First-principles data

According to DD-RSH-CAM, as a correction to r2SCAN, BeCdGe2As4 (100) (space group I-4) has a surface EA (DD-RSH-CAM) of 4.02 eV and an E_vac − E_VBM (DD-RSH-CAM, lowest-energy surface) of 5.04 eV.